First-principles data

compound	space group	system	method	long-wave refractive index by independent particles	long-wave birefringence by independent particles
calcium vanadium oxide (Ca2VO3)	P-3m1	gap: own, wavelength: 413, thickness: 200	r2SCAN+U with independent particles and r2SCAN+U's gap, at long wavelengths	2.10	0.075